First-principles data

r2SCAN+rVV10 gives As1 Ba1 O6 Rh1 (P312) a unit-cell volume (Z = 1) of 127.0 Å³.
PBEsol predicts that Ti2PtZn intermetallic (P4/mmm) has a volume of the unit cell of 60.40 Å³ and a number of formula units Z of 1.
r2SCAN+rVV10 predicts that As2 Br9 Tl3 (Cm) has a volume of the conventional unit cell of 870.2 Å³ and a number of atoms in the cell of 28.
r2SCAN predicts that the sodium beryllium fluoride Na4BeF6 (Cc) has a unit cell volume (Z = 4) of 603.2 Å³.